HSE06 with spin–orbit coupling gives electrons in TaO2 (I41/a) a peak τ-scaled power factor σS²/τ at 300 K under the constraint abs(S) ≥ 100 μV K⁻¹ of 9.2 ×10¹⁰ W/(m K² s).